DFT results

When Bi2Ca2O2S3 (C2/m) is calculated with r2SCAN, the effective mass of electrons is 0.45 m₀.
We ran r²SCAN+rVV10 on Cs2LiInBi2 (Ibam) and found that its effective mass of electrons is 0.51 m₀.
When C12H13ClN2O4 (P21) is calculated with r²SCAN+rVV10, the effective mass of electrons is 5.80 m₀.
We ran BLYP+U on HfAl2ZnN4 (I-42m) and found that its effective mass of electrons is 0.53 m₀.
We ran HSE06+D3(BJ) on C4H3BrN2 (P21/c) (under 2 GPa pressure) and found that its effective mass of electrons is 3.15 m₀.
We ran r2SCAN on K2LiAg3V2O8 (P-4) (-1% biaxial strain in the (001) plane) and found that its effective mass of electrons is 0.91 m₀.
When Sc3HoNa4Se8 (R-3m) is calculated with r2SCAN, the effective mass of electrons is 0.81 m₀.
When Ca2IrH5 (I4mm) is calculated with r2SCAN, the effective mass of electrons is 0.60 m₀.
We ran SCAN on Sn3ZrS7Se (P3m1) and found that its effective mass of electrons is 0.57 m₀.
We ran r2SCAN on AlGa2P3 (Cm) ((010) in-plane biaxial strain of -1%) (remark: doubtful) and found that its effective mass of electrons is 0.30 m₀.
When Mn3OF5 (P-1) is calculated with r²SCAN+U, the effective mass of electrons is 4.70 m₀.
We ran r²SCAN+U on Sr2YMoO6 (P21/c) and found that its effective mass of electrons is 1.10 m₀.
We ran r2SCAN on CsPCl6 (F-43m) and found that its effective mass of electrons is 0.86 m₀.
When PtMnBr6 (R-3) is calculated with r2SCAN (remark: not the ground state; doubtful), the effective mass of electrons is 1.58 m₀.
We ran r²SCAN+rVV10, without spin-orbit coupling, over all directions on Sm2C3N6 (C2/m) and found that its effective mass of electrons is 0.80 m₀.
When WY2Ba3O9 (Immm) is calculated with r2SCAN, the effective mass of electrons is 1.60 m₀.
When ThTeF2 (Pmmn) is calculated with r2SCAN (remark: doubtful), the effective mass of electrons is 3.42 m₀.
We ran MS0 on InSeH (Pm) and found that its effective mass of electrons is 0.26 m₀.
We ran r²SCAN+U on FeLuCsO3 (Cmcm) and found that its effective mass of electrons is 0.92 m₀.
We ran r2SCAN on RhK2Cl2F4 (I4/mmm) and found that its effective mass of electrons is 20.00 m₀.
We ran r2SCAN on AmI2·2H2O (C2/c) and found that its effective mass of electrons is 0.28 m₀.
When Cs3ScF6 (P21/c) is calculated with r2SCAN, the effective mass of electrons is 0.49 m₀.
When Ba4As2S (Fd-3m) is calculated with PBEsol, the effective mass of electrons is 0.38 m₀.
We ran r²SCAN+U on InTi2P3O12 (R-3c) and found that its effective mass of electrons is 9.50 m₀.
When ordered Cs0.5K0.5Te0.5Se0.5 (P3m1) is calculated with SCAN, the effective mass of electrons is 0.37 m₀.
When K2CaCuCl5 (Cmc21) is calculated with r²SCAN+rVV10, the effective mass of electrons is 0.45 m₀.
We ran r²SCAN+rVV10 on GaAlS3 (Cmc21) and found that its effective mass of electrons is 0.49 m₀.
We ran r²SCAN+rVV10 on YRbCs2Br6 (P21/c) and found that its effective mass of electrons is 3.50 m₀.
We ran r²SCAN+rVV10 on Cs3Ca2Br3Cl4 (Immm) and found that its effective mass of electrons is 0.46 m₀.
We ran HSE06 on Ti3Se4 (C2/m) and found that its effective mass of electrons is 0.93 m₀.
We ran r2SCAN on ordered Li2Zr0.5Ti0.5O3 (C2) and found that its effective mass of electrons is 2.20 m₀.
When Cs4HTeI (I4mm) is calculated with r²SCAN+rVV10, the effective mass of electrons is 0.43 m₀.